Simulation summary

compound & space group & method & result \\
\hline
Sr2TaNbO6 & P4/mcc, no. 124 & r2SCAN & unit cell volume 262.0 Å³; number of atoms in the cell 20 \\
Zr5TlC4Sb & P-6m2, no. 187 & r2SCAN & unit cell volume (22 atoms) 370.5 Å³ \\